Pb (Pm-3n); PBEsol; unit cell volume: 245.1 Å³; number of atoms in the cell: 8; volume per atom: 30.64 Å³